First-principles data

1. tetragonal AlVSbO6 in P42nm, #102, at 600 K: r²SCAN+U median free path (heat carriers) 28 nm, median speed (heat carriers) 4.5 km/s, median lifetime (heat carriers) 6.7 ps
2. monoclinic Sr6CoRu2O12 in C2/m, #12, at 600 K: r²SCAN+U median free path (heat carriers) 11 nm, median speed (heat carriers) 3.1 km/s, median lifetime (heat carriers) 3.5 ps
3. NaGaGe2O6 in C2/c, at 600 K: r2SCAN median free path (heat carriers) 7.2 nm, median speed (heat carriers) 3.2 km/s, median lifetime (heat carriers) 2.1 ps
4. monoclinic SrTeO3 (strontium tellurite) in P21/c, #14, at 600 K: r2SCAN median free path (heat carriers) 8.3 nm, median speed (heat carriers) 2.2 km/s, median lifetime (heat carriers) 3.5 ps
5. orthorhombic BaZn2Si2O7 in Cmcm, #63, at 600 K: r2SCAN median free path (heat carriers) 12 nm, median speed (heat carriers) 2.3 km/s, median lifetime (heat carriers) 4.5 ps
6. orthorhombic ErMn2O5 in Pbam, #55, at 300 K: r²SCAN+U median free path (heat carriers) 84 nm, median speed (heat carriers) 3.3 km/s, median lifetime (heat carriers) 20 ps
7. hexagonal Hf (hafnium metal) in P6/mmm, #191, at 600 K: r2SCAN median free path (heat carriers) 13 nm, median speed (heat carriers) 2.0 km/s, median lifetime (heat carriers) 6.7 ps
8. inverse spinel copper(II) gallate in Imma, #74, at 600 K: r2SCAN median free path (heat carriers) 55 nm, median speed (heat carriers) 3.7 km/s, median lifetime (heat carriers) 13 ps
9. Ge2P2S6 in Pc, at 300 K: r²SCAN+rVV10 median free path (heat carriers) 25 nm, median speed (heat carriers) 2.0 km/s, median lifetime (heat carriers) 12 ps
10. tetragonal BaGe2As2 in P42mc, #105, at 600 K: r²SCAN+rVV10 median free path (heat carriers) 28 nm, median speed (heat carriers) 2.2 km/s, median lifetime (heat carriers) 12 ps
11. tetragonal NdAsO4 (neodymium orthoarsenate) in I41/a, #88, at 300 K: r2SCAN median free path (heat carriers) 41 nm, median speed (heat carriers) 3.1 km/s, median lifetime (heat carriers) 11 ps
12. trigonal Ni2PdF6 in P-31m, #162, at 300 K: r²SCAN+U median free path (heat carriers) 40 nm, median speed (heat carriers) 2.5 km/s, median lifetime (heat carriers) 14 ps
13. orthorhombic BaCaSn in Pnma, #62, at 300 K: r2SCAN median free path (heat carriers) 26 nm, median speed (heat carriers) 1.8 km/s, median lifetime (heat carriers) 15 ps
14. monoclinic Tm(SeO3)F in P21/c, #14, at 600 K: r2SCAN median free path (heat carriers) 9.9 nm, median speed (heat carriers) 2.3 km/s, median lifetime (heat carriers) 3.5 ps
15. rhombohedral Zn2GaV3O8 in R-3, #148, at 600 K: r²SCAN+U median free path (heat carriers) 72 nm, median speed (heat carriers) 3.7 km/s, median lifetime (heat carriers) 16 ps
16. cubic Zr3SnO8 in P-43m, #215, at 600 K: r2SCAN median free path (heat carriers) 1.5 nm, median speed (heat carriers) 3.0 km/s, median lifetime (heat carriers) 0.60 ps
17. LaTmO3 in Pnma, at 300 K: r2SCAN median free path (heat carriers) 36 nm, median speed (heat carriers) 2.7 km/s, median lifetime (heat carriers) 12 ps
18. hexagonal La3NiGaS7 in P63, #173, at 600 K: r2SCAN median free path (heat carriers) 23 nm, median speed (heat carriers) 2.4 km/s, median lifetime (heat carriers) 7.2 ps
19. orthorhombic MnO(OH) (manganese(III) oxide hydroxide) in Pnma, #62, at 300 K: r²SCAN+U median free path (heat carriers) 48 nm, median speed (heat carriers) 3.8 km/s, median lifetime (heat carriers) 11 ps
20. triclinic CuIrF6 in P-1, #2, at 300 K: r2SCAN median free path (heat carriers) 20 nm, median speed (heat carriers) 2.5 km/s, median lifetime (heat carriers) 7.6 ps
21. FePt3O8 in P63mc, at 300 K: r2SCAN median free path (heat carriers) 140 nm, median speed (heat carriers) 2.8 km/s, median lifetime (heat carriers) 33 ps
22. orthorhombic AsPO5 in P212121, #19, at 300 K: r2SCAN median free path (heat carriers) 47 nm, median speed (heat carriers) 4.1 km/s, median lifetime (heat carriers) 10 ps
23. cubic In4SbAs3 in P-43m, #215, at 600 K: r²SCAN+rVV10 median free path (heat carriers) 99 nm, median speed (heat carriers) 2.1 km/s, median lifetime (heat carriers) 53 ps
24. monoclinic LiNb3O8 (lithium triniobate) in Cm, #8, at 300 K: r2SCAN median free path (heat carriers) 18 nm, median speed (heat carriers) 3.2 km/s, median lifetime (heat carriers) 4.8 ps
25. orthorhombic CuZnPtO4 in Imma, #74, at 300 K: r2SCAN median free path (heat carriers) 170 nm, median speed (heat carriers) 2.7 km/s, median lifetime (heat carriers) 53 ps
26. calcium ferrite-type CaAl2O4 in Pnma, at 600 K: r2SCAN median free path (heat carriers) 6.7 nm, median speed (heat carriers) 4.8 km/s, median lifetime (heat carriers) 1.4 ps
27. rhombohedral Ba7Ge(BO3)6 in R-3, #148, at 600 K: r2SCAN median free path (heat carriers) 8.3 nm, median speed (heat carriers) 2.0 km/s, median lifetime (heat carriers) 3.6 ps
28. MgCoGaO4 in P4122, at 600 K: r²SCAN+U median free path (heat carriers) 75 nm, median speed (heat carriers) 4.3 km/s, median lifetime (heat carriers) 17 ps
29. monoclinic GaSe (gallium monoselenide) in C2/m, #12, at 600 K: r²SCAN+rVV10 median free path (heat carriers) 29 nm, median speed (heat carriers) 1.8 km/s, median lifetime (heat carriers) 15 ps
30. LiGa(SeO3)2 in I-42d, at 600 K: r2SCAN median free path (heat carriers) 12 nm, median speed (heat carriers) 2.3 km/s, median lifetime (heat carriers) 4.3 ps
31. orthorhombic Zn2PdO4 in Imma, #74, at 600 K: r2SCAN median free path (heat carriers) 46 nm, median speed (heat carriers) 3.0 km/s, median lifetime (heat carriers) 14 ps
32. tetragonal MgMnTe2 in P-4m2, #115, at 300 K: r²SCAN+rVV10 median free path (heat carriers) 230 nm, median speed (heat carriers) 1.8 km/s, median lifetime (heat carriers) 110 ps